According to r²SCAN, cubic chromium sulfide Cr3S4 in Fd-3m, cubic has a mean atoms-in-molecules (AIM) basin volume for Cr of 11.1 Å^3 and a mean atoms-in-molecules (AIM) basin volume for S of 23.5 Å^3.
At the r²SCAN level, monoclinic lithium yttrium osmium oxide LiY2OsO6 in P2_1/c, monoclinic shows a mean atoms-in-molecules (AIM) basin volume for Li of 2.9 Å^3, a mean atoms-in-molecules (AIM) basin volume for Y of 12.1 Å^3, a mean atoms-in-molecules (AIM) basin volume for Os of 10.5 Å^3 and a mean atoms-in-molecules (AIM) basin volume for O of 12.7 Å^3.
According to r²SCAN, rhombohedral intermetallic Ba12PdAu6 in R-3, rhombohedral has a mean atoms-in-molecules (AIM) basin volume for Ba of 38.0 Å^3, a mean atoms-in-molecules (AIM) basin volume for Pd of 47.2 Å^3 and a mean atoms-in-molecules (AIM) basin volume for Au of 54.2 Å^3.
At the r²SCAN level, tetragonal intermetallic ScRh4Sn3 in I4/mmm, tetragonal shows a mean atoms-in-molecules (AIM) basin volume for Sc of 10.0 Å^3, a mean atoms-in-molecules (AIM) basin volume for Rh of 18.4 Å^3 and a mean atoms-in-molecules (AIM) basin volume for Sn of 16.5 Å^3.